DFT results

Formula, Space group, Method, Remark, B/G, Longitudinal sound velocity [km/s], Transverse wave speed cT [km/s], vm [km/s], Debye temperature θD [K], κ_min [W/mK]
Y2AuZn16, R3m, r2SCAN, "metallic, and in good metals electrons carry most of the heat", 1.76, 4.66, 2.65, 2.95, 351, 0.89
La2CuIn3, Pmm2, r2SCAN, "metallic, and in good metals electrons carry most of the heat", 1.70, 3.87, 2.22, 2.47, 245, 0.52
La2CoAgN, P4/mmm, r2SCAN, "metallic, and in good metals electrons carry most of the heat", 2.25, 4.44, 2.35, 2.62, 285, 0.68
Mg6Sb2PN, Fm-3m, r2SCAN, -, 1.51, 5.91, 3.51, 3.88, 431, 1.0
CoIr, Pmmn, r2SCAN, "metallic, and in good metals electrons carry most of the heat", 2.10, 5.29, 2.85, 3.19, 405, 1.1
Sr2Pd3AlSi4, P-4m2, r2SCAN, "metallic, and in good metals electrons carry most of the heat", 2.17, 5.32, 2.85, 3.18, 357, 0.87
Ta12O29, C2/m, r2SCAN, "metallic, and in good metals electrons carry most of the heat", 2.79, 6.16, 3.03, 3.40, 421, 1.2
Pd2Pt8Zn, C2/m, r2SCAN, "metallic, and in good metals electrons carry most of the heat", 3.58, 4.24, 1.91, 2.16, 260, 0.74
BaSrBi, P4/nmm, r2SCAN+rVV10, -, 1.46, 2.98, 1.78, 1.97, 169, 0.30
CaMgSi, P-62m, r2SCAN, -, 1.14, 7.17, 4.56, 5.02, 528, 1.1
CH2N6O2, P-1, r2SCAN+rVV10, -, 2.09, 3.74, 2.02, 2.26, 305, 0.89
ZnH4C4O4, C2, r2SCAN, -, 2.07, 4.07, 2.20, 2.46, 334, 0.98
Ta2Nb5Pd, I4/mmm, r2SCAN, "metallic, and in good metals electrons carry most of the heat", 3.38, 4.92, 2.26, 2.55, 293, 0.78
PtAu8, I4/mmm, r2SCAN, "metallic, and in good metals electrons carry most of the heat", 6.27, 3.26, 1.18, 1.34, 155, 0.47
RhCu5Au2, I4/mmm, r2SCAN, "metallic, and in good metals electrons carry most of the heat", 3.49, 4.32, 1.97, 2.22, 278, 0.82
SrCo2Ga5, Immm, r2SCAN, "metallic, and in good metals electrons carry most of the heat", 1.50, 4.28, 2.54, 2.82, 324, 0.78